DFT results

crystal & space group & method & remark & result \\
\hline
N1 O2 Tl1 & No. 152 & r²SCAN+rVV10 & - & cell volume V (12 atoms) 188.9 Å³ \\
TaRu2 & P6422 & PET-MAD-S 1.6 (machine-learned potential) & - & volume of the unit cell (Z = 3) 138.2 Å³ \\
Au8 Co1 Cu1 & No. 65 & DFT (PBEsol) & not the ground state & conventional cell volume 316.8 Å³; number of formula units Z 2; volume per atom 15.84 Å³ \\
Ag3 Al1 Sc4 & No. 166 & r2SCAN meta-GGA & - & conventional cell volume (hexagonal axes) 477.1 Å³; number of atoms in the cell 24; volume per atom 19.88 Å³ \\
Hf3 O1 & No. 182 & r2SCAN meta-GGA & - & unit cell volume 137.0 Å³; number of formula units Z 2 \\
BiInSnGeTe6 & P-3 & r²SCAN+rVV10 & - & conventional cell volume 674.8 Å³; number of atoms in the cell 20; volume per atom 33.74 Å³ \\
Be1 Cd1 S4 Zn2 & No. 160 & r2SCAN meta-GGA & - & unit-cell volume (hexagonal axes, 24 atoms) 470.2 Å³ \\
Ta$_2$GaC MAX phase & No. 194 & PET-OMat-S (machine-learned potential) & - & volume of the conventional unit cell 115.7 Å³; number of atoms in the cell 8; volume per atom 14.46 Å³ \\
C1 Sc5 Se4 & No. 139 & r2SCAN meta-GGA & - & cell volume V 382.0 Å³; number of formula units Z 2 \\
Sn2PbSi & Pmm2 & DFT (PBEsol) & - & conventional cell volume 128.7 Å³; number of atoms in the cell 4; volume per atom 32.16 Å³ \\
NiH2F4 & Fdd2 & HSE06 hybrid DFT & - & unit cell volume 572.9 Å³; number of atoms in the cell 56 \\
Mo2PtCo & Pmm2 & HSE06 hybrid DFT & - & unit cell volume (4 atoms) 55.12 Å³; volume per atom 13.78 Å³ \\
Hf6 Si1 W1 & No. 200 & DFT (PBEsol) & - & volume of the conventional unit cell (8 atoms) 153.7 Å³; volume per atom 19.21 Å³ \\
Cl6 Na2 Ni1 & No. 225 & DFT (PBE) & - & unit-cell volume 847.1 Å³; number of atoms in the cell 36 \\
Sc3 Sn1 & No. 221 & DFT (PBEsol) & - & volume of the unit cell 87.65 Å³; number of formula units Z 1 \\
G-phase Hf$_6$Co$_7$Al$_{16}$ & - & r2SCAN meta-GGA & - & volume of the conventional unit cell (116 atoms) 1695 Å³; volume per atom 14.61 Å³ \\
fluorite-type CoSi2 & Fm-3m & HSE03 & - & unit cell volume (12 atoms) 149.0 Å³; volume per atom 12.41 Å³ \\
Mo1 S3 Se3 Sn2 & No. 8 & r²SCAN+rVV10 & - & unit cell volume 426.9 Å³; number of atoms in the cell 18 \\
N2 Ti1 Zr3 & No. 38 & DFT (PBE) & - & volume of the unit cell 182.2 Å³; number of atoms in the cell 12 \\
Cu2WO6 & P-1 & r2SCAN meta-GGA & - & cell volume V (144 atoms) 1878 Å³ \\
O2 Ta1 & No. 88 & r2SCAN meta-GGA & - & unit cell volume 559.7 Å³; number of formula units Z 16; volume per atom 11.66 Å³ \\
TiNbSi4 & I4/mmm & DFT (PBE) & - & cell volume V 200.3 Å³; number of formula units Z 2 \\
As4 Nb3 Ta1 & No. 5 & r2SCAN meta-GGA & - & unit cell volume 280.4 Å³; number of formula units Z 2 \\
Cd2 Hg1 S3 & No. 156 & DFT (PBEsol) & - & conventional cell volume (6 atoms) 150.3 Å³ \\
As3 Sc2 Ti1 & No. 139 & DFT (PBEsol) & - & unit cell volume (12 atoms) 224.9 Å³ \\
Ge1 In1 Ni1 & No. 216 & r2SCAN meta-GGA & - & cell volume 208.3 Å³; number of atoms in the cell 12 \\
Ba1 F1 K1 Te1 & No. 129 & DFT (PBEsol) & - & unit-cell volume (8 atoms) 238.9 Å³ \\
LiYS2 & P-3m1 & sX-LDA & - & unit-cell volume 78.32 Å³; number of atoms in the cell 4 \\
Ni3Ti-type HfPd$_3$ & - & HSE06+D3 & - & unit cell volume 241.1 Å³; number of atoms in the cell 16; volume per atom 15.07 Å³ \\
Bi2 Cs2 O5 & No. 74 & r²SCAN+rVV10 & - & unit cell volume 673.9 Å³; number of atoms in the cell 36 \\
Ba1 N3 Pa3 Te1 & No. 129 & r2SCAN meta-GGA & - & unit cell volume (16 atoms) 377.1 Å³; volume per atom 23.57 Å³ \\
Rh2UO6 & P42/mnm & HSE06 hybrid DFT & - & cell volume (Z = 2) 209.5 Å³ \\